BaTi0.5Zr0.5O3/PbSnO3 heterostructure, coherently strained to (001)-oriented PbSnO3; a dielectric-dependent hybrid+SOC (remark: this method failed a lab check: barrier for electrons); CBM of PbSnO3 relative to BaTi0.5Zr0.5O3 -0.559 eV
PtTe (space group Cmcm); HSE12; theoretical energy gap 0.00 eV [experimental value: PtTe (orthorhombic): band gap = 0 eV (a metal, no gap)]
HgZnSe2 (space group Pna21), at 300 K; r2SCAN+rVV10; third- to second-order force ratio F3/F2 in percent at classical thermal displacements 25; percentage contribution of four-phonon processes to the scattering of heat-carrying phonons 28; percent of lattice heat conduction due to interband phonon tunneling 15
Ca2CeO4 (space group Pbam), (101) surface; r2SCAN; γ_surf 1.01 J m-2
Hg2AgPO4 (space group Pbam); r2SCAN; per-atom electron population of the occupied O(2p) states 5.1; barycentre of the filled part of the O 2p band referenced to the valence band edge Ev -3.42 eV
SnCr2RbO8 (space group C2/m); r2SCAN+U; N(EF) including spin-orbit coupling 0.24 per eV per atom
TiNaRbO3 (space group C2/c), (010) slab, Rb-terminated, with O beneath; r2SCAN; γ_surf 0.67 J m-2
Ir2Sc3 (space group P-3m1); r2SCAN; ε″ (interband, 3 eV) 11; ε″ (interband, 5 eV) 12
NaClF2 (space group P63/mmc); HSE06; theoretical smallest direct gap 4.219 eV
Os3ReBaSi4 (space group P1); r2SCAN, with independent particles; imaginary part of the film's refractive index at 193 nm 2.01; film refractive index at 193 nm 2.00; thickness giving an optical density (OD) of 3 at a wavelength of 193 nm 52 nm
ZnS0.125Se0.375Te0.5/InP heterostructure, coherently strained to (110)-oriented InP; HSE06+SOC (remark: this method failed a lab check: barrier for electrons); CBM of InP relative to ZnS0.125Se0.375Te0.5 -0.538 eV
CuRb2ClF3 (space group Aea2); r2SCAN+U; average Bader volume per Rb atom 25.8 Å³; average Bader volume per Cu atom 9.9 Å³; average Bader volume per Cl atom 31.2 Å³; average Bader volume per F atom 15.7 Å³
Y3RhPd2Sn3 (space group P-62m); r2SCAN; 400–700 nm absorption cross section per volume of a sphere in water in the small-particle limit 12 μm²/μm³; 700–1350 nm absorption cross section per volume of a sphere in water in the small-particle limit 3.9 μm²/μm³
IrRhMg4La2 (space group Amm2); r2SCAN; unscreened Drude ħω_p 3.14 eV; minimum unscreened ħω_p over polarizations 2.19 eV; lowest plasmon energy 11.76 eV; fraction of incident sunlight absorbed by an opaque specimen 43 %; visible light transmission (VLT) through a 10 nm film 25 %; hyperbolic bandwidth 0.00 eV
Sr2BiScO6 (space group P21/c), Sc vacancy, in the growth that favours it most; r2SCAN with HSE06 band edges; defect formation energy of the +3 charge state for EF at the valence band edge 2.19 eV; defect formation energy of the +2 charge state for EF at the valence band edge 2.73 eV; defect formation energy of the +1 charge state for EF at the valence band edge 3.79 eV; defect formation energy of the 0 charge state for EF at the valence band edge 5.32 eV; defect formation energy of the -3 charge state for EF at the valence band edge 10.07 eV
amorphous B68H12C11N9 (mass density 2.025 g cm⁻³); r2SCAN (remark: a learned potential made the glass); static dielectric constant ε0 11.983
Zr2PdSb3 (space group P-4m2); r2SCAN; plasma frequency ωp 3.81 eV; Fermi-surface rms average of vF 5.26 ×10⁵ m/s; ρ·λ 20.4 ×10⁻¹⁶ Ω m²; lowest Drude plasma frequency 1.50 eV; ωp,max 4.54 eV; resistivity–mean free path product along the best axis 14.9 ×10⁻¹⁶ Ω m²
Al(111) bonded to BAs(110); r2SCAN+rVV10 (remark: this method failed its lab check); work of interfacial separation per unit area 1.47 J m-2; adhesion work (no more than twice the surface energy of the metal) 1.47 J m-2; contact angle θ 65 degrees
Zn3AgCa (space group I4mm); r2SCAN; average Bader volume per Ca atom 14.7 Å³; average Bader volume per Ag atom 25.6 Å³; average Bader volume per Zn atom 18.9 Å³
β-gallia, lithium-for-gallium substitution adjacent to a lithium-for-gallium substitution; PBE0 (remark: Li_Ga–Li_Ga(-4) may not be converged); E_bind (positive means attraction) for (Li(Ga)-Li(Ga)) (q = -4) from Li(Ga) (q = -2) + Li(Ga) (q = -2) -1.50 eV
amorphous (Ta2O5)0.363(Sc2O3)0.25(ZrO2)0.387; r2SCAN+rVV10 (remark: a learned potential made the glass); density (d) 6.454 g/cm3; elastic modulus (E) 116 GPa; average cation coordination number 6.11; average bond length 2.066 angstrom; ΔE_form -3.40 eV per atom
CuNa5O2S (space group P4/mmm); r2SCAN; VB1–VB2 splitting 0.00 eV
GaRuLa (space group C2/m); r2SCAN; real part of the dielectric function at 633 nm 4.1; absorptive part ε2 of the complex permittivity for 633 nm light 19
Gd2B3C2 (space group Cmmm); r2SCAN; electronic density of states near the Fermi level (within about 0.2 eV) 0.260 states/eV per atom; spin polarization P close to the Fermi level 4.03 %; largest on-site spin moment 6.825 μ_B